compound & space group & functional & result \\
\hline
CuAu-type NiPt & - & LDA & cell volume (2 atoms) 25.00 Å³ \\
osmium & P6$_3$/mmc, No. 194 & r2SCAN+rVV10 & cell volume (2 atoms) 27.99 Å³ \\
actinium mononitride & R3m, No. 160 & optB86b-vdW & cell volume (hexagonal axes, Z = 3) 125.9 Å³ \\
Cd$_2$PbP$_2$ & P-3m1, No. 164 & r2SCAN & cell volume 118.1 Å³; number of formula units Z 1 \\
NbZrSi$_2$O$_8$ & I-4m2, No. 119 & PBEsol & cell volume 257.5 Å³; number of atoms in the cell 24; volume per atom 10.73 Å³ \\
C$_6$H$_5$BrN$_2$ & P-1, No. 2 & LDA & cell volume 315.6 Å³; number of formula units Z 2 \\
Pa$_2$O$_4$S & R-3m, No. 166 & r2SCAN & cell volume (hexagonal axes) 323.6 Å³; number of formula units Z 3; volume per atom 15.41 Å³ \\
fluorite zirconium(IV) oxide & - & r2SCAN & cell volume 131.9 Å³; number of atoms in the cell 12 \\
ThNi$_4$B & P6/mmm, No. 191 & r2SCAN & cell volume (Z = 2) 152.5 Å³ \\
chromium(III) nitride & Cmcm, No. 63 & r2SCAN & cell volume 70.72 Å³; number of atoms in the cell 8; volume per atom 8.840 Å³ \\
C18H10Cl2Bi2 & P21/c & r2SCAN+D3(BJ) & cell volume 865.0 Å³; number of formula units Z 2 \\
Cu3Si & P63/mmc & r2SCAN & cell volume 93.22 Å³; number of formula units Z 2 \\